FeLi3Ni5O9 (space group Imm2) by r2SCAN+U => volume 8.7 Å³/atom